When rock salt calcium monoselenide (Fm-3m, #225) (at 4 GPa) is calculated with MS2, the average electron effective mass is 0.37 mₑ.

When rhombohedral ordered In0.5Al0.5N (R3m, #160) (on the lattice of GaAlN2) is calculated with PBEsol, the average electron effective mass is 0.20 mₑ.

We ran WC on tetragonal ordered AlAs0.5Sb0.5 (P-4m2, #115) (at 1 GPa) and found that its average electron effective mass is 0.14 mₑ.

When cadmium(II) telluride (+1.5% biaxial strain in the (001) plane) is calculated with PBE+D3(BJ), the average electron effective mass is 0.06 mₑ. When unstrained CdTe (F-43m) is measured, the electron mass is 0.111 m_e.

We ran r²SCAN on orthorhombic In3Ca2I7 (Immm, #71) and found that its average electron effective mass is 1.03 mₑ.

When tetragonal SnTiSe4 (I-4, #82) (1 + 1 superlattice) is calculated with PBE, the average electron effective mass is 0.63 mₑ.

We ran r²SCAN on aluminium nitride (+4.5% biaxial strain in the (0001) plane, other dimensions held) and found that its average electron effective mass is 0.28 mₑ.

We ran rSCAN on rhombohedral AlGaO3 (R-3, #148) and found that its average electron effective mass is 0.33 mₑ.